Task: estimate the r2SCAN result for TiNbB4 (I-4m2, #119).
Answer: energy above the ground-state hull 20 meV per atom, E_coh 6.91 eV atom⁻¹, density of states at the Fermi level 0.22 per eV per atom, bare Sommerfeld coefficient 3.12 mJ/(mol K²) and density 5.76 g/cm³

Task: estimate the r2SCAN result for Sc3CoGa3Sn2 (P-62m, #189).
Answer: energy above the ground-state hull 38 meV per atom, E_coh 4.08 eV atom⁻¹, density of states at the Fermi level 0.37 per eV per atom, bare Sommerfeld coefficient 7.83 mJ/(mol K²), density 6.22 g/cm³ and formation energy with SOC -0.545 eV atom⁻¹